Computed values

V5Ge (space group P42/mmc) by r²SCAN => volume of the unit cell (Z = 4) 319.2 Å³, volume per atom 13.30 Å³
CaRuCoO6 (space group P-31m) by PBEsol => volume of the unit cell 212.3 Å³, number of formula units Z 2
MnO (space group P-6m2) by r2SCAN+U => volume of the unit cell (Z = 10) 220.0 Å³
Ir3Al4 (space group R-3m) by PET-MAD-S 1.6 (machine-learned potential) => volume of the unit cell (hexagonal axes) 311.8 Å³, number of formula units Z 3
GaAlP2 (space group P3m1) by GFN1-xTB (tight binding) => volume of the unit cell 87.70 Å³, number of formula units Z 1
Cs2Cd3Te4 (space group Ibam) by SCAN => volume of the unit cell (Z = 4) 1398 Å³
W2Se3Te (space group P3m1) by rev-vdW-DF2 => volume of the unit cell 130.4 Å³, number of formula units Z 1
NbWMo4 (space group Cmm2) by PBEsol => volume of the unit cell 188.5 Å³, number of atoms in the cell 12
beta-K2SO4-type Ba2SiO4 by PBEsol => volume of the unit cell 441.4 Å³, number of formula units Z 4
BaZrTe6 (space group Amm2) by PBE+D3(BJ) => volume of the unit cell 487.0 Å³, number of atoms in the cell 16
TaRh2 (space group C2/m) by PBEsol => volume of the unit cell 177.4 Å³, number of atoms in the cell 12
La5AgBi3 (space group P6_3/mcm) by r2SCAN+rVV10 => volume of the unit cell 567.2 Å³, number of formula units Z 2, volume per atom 31.51 Å³
Ti4CrAlN2 (space group P-6m2) by MACE-MPA-0 (machine-learned potential) => volume of the unit cell (8 atoms) 102.8 Å³
Al2Sc3N5 (space group C2/m) by r²SCAN => volume of the unit cell 204.2 Å³, number of formula units Z 2
ZrSe5 (space group Cmcm) by rev-vdW-DF2 => volume of the unit cell (24 atoms) 631.8 Å³
ScInO3 (space group R32) by MACE-MPA-0 (machine-learned potential) => volume of the unit cell (hexagonal axes) 379.4 Å³, number of formula units Z 6
Bi2ZnO6 (space group P42/mnm) by r²SCAN => volume of the unit cell (18 atoms) 230.4 Å³
monoclinic ZrO2 (space group P21/c) by PBE => volume of the unit cell 144.1 Å³, number of atoms in the cell 12
InGaP2 (space group P3m1) by PW91 => volume of the unit cell 189.8 Å³, number of formula units Z 2
Zn2SeTe (space group P-4m2) by PBEsol+D3(BJ) => volume of the unit cell 96.77 Å³, number of formula units Z 1, volume per atom 24.19 Å³
CuAuF4 (space group C2/m) by vdW-DF2 => volume of the unit cell (12 atoms) 179.6 Å³
CsBe2(HPO4)(PO4) (space group P-1) by r²SCAN => volume of the unit cell (Z = 4) 684.9 Å³, volume per atom 12.23 Å³
VTaC2 (space group P4/mmm) by r2SCAN+SOC => volume of the unit cell (4 atoms) 40.66 Å³, volume per atom 10.16 Å³
TiFe2Si (space group Fm-3m) by HISS+SOC => volume of the unit cell (Z = 4) 175.3 Å³